Calculated properties

compound, symmetry, functional, result
ordered Cd0.5Hg0.5S, #156, PBEsol, unit cell volume (8 atoms) 200.3 Å³; volume per atom 25.03 Å³
AlN, -, r²SCAN, unit cell volume 41.60 Å³; number of formula units Z 2
K2CN2, #12, PET-OMat-S (machine-learned potential), unit cell volume 187.6 Å³; number of formula units Z 2; volume per atom 18.76 Å³
BiZrMg, #129, PBE, unit cell volume 148.7 Å³; number of formula units Z 2
La3O3Se, #148, r²SCAN, "unit cell volume (hexagonal axes, 42 atoms) 921.9 Å³"
RbLiPtF6, P312, SOGGA, unit cell volume (9 atoms) 147.8 Å³
CsOH, #62, PBE0, unit cell volume 252.1 Å³; number of atoms in the cell 12
Sc2AlGaO6, Cm, SevenNet-l3i5 (machine-learned potential), unit cell volume 237.2 Å³; number of atoms in the cell 20
α-CdSO4, -, BLYP, unit cell volume 163.0 Å³; number of atoms in the cell 12; volume per atom 13.58 Å³
SiS2, I4/mcm, SCAN+rVV10, unit cell volume 310.8 Å³; number of formula units Z 4; volume per atom 25.90 Å³
CrSbS, #198, r²SCAN, unit cell volume (12 atoms) 241.1 Å³; volume per atom 20.09 Å³
GaIn2AsSb2, #44, PBE+D3, unit cell volume 376.9 Å³; number of formula units Z 2